Computed values

- Na3AuHg2Pb2 [C2/m, No. 12]: r2SCAN meta-GGA unit-cell volume 425.9 Å³, number of atoms in the cell 16
- GaB3N4 [P-43m, No. 215]: DFT-LDA unit-cell volume (Z = 1) 56.74 Å³
- La2Ni2SnSiN2 [P4mm, No. 99]: HSE06 hybrid DFT unit-cell volume 131.7 Å³, number of formula units Z 1
- In3Al2N2As3 [R3m]: SevenNet-l3i5 (machine-learned potential) unit-cell volume (hexagonal axes) 628.3 Å³, number of formula units Z 3
- GeS [P-6m2]: DFT (PBEsol) unit-cell volume 37.87 Å³, number of formula units Z 1, volume per atom 18.94 Å³
- HgSbO3 [P-31m, No. 162]: r²SCAN+rVV10 unit-cell volume (10 atoms) 181.4 Å³
- GeSiO4 [P63mc, No. 186]: DFT (PBEsol) unit-cell volume 231.9 Å³, number of formula units Z 2
- Ca(OH)I [Pnma, No. 62]: r²SCAN+rVV10 unit-cell volume (Z = 4) 328.0 Å³
- Pt2GeSi [Pmn21]: DFT (PBEsol) unit-cell volume (8 atoms) 124.2 Å³
- AlB4N5 [Fmm2, No. 42]: PBE+D3(BJ) unit-cell volume 401.4 Å³, number of atoms in the cell 40
- clinopyroxene CaMnGe2O6: r²SCAN+U unit-cell volume (40 atoms) 496.8 Å³
- double perovskite Ba2CoMoO6: r²SCAN+U unit-cell volume 532.4 Å³, number of formula units Z 4